Y2Pt2Sn (#65) / r2SCAN / states at the Fermi level per eV per atom of its element (Y 4d): 0.52 / states at the Fermi level per eV per atom of its element (Pt 5d): 0.18 / states at the Fermi level per eV per atom of its element (Sn 5s): 0.041 / states at the Fermi level per eV per atom of its element (Sn 5p): 0.58